Computed values

Fr3P2 in C2/c; r²SCAN+rVV10; Fermi-level DOS including spin-orbit effects: 0.47 per eV per atom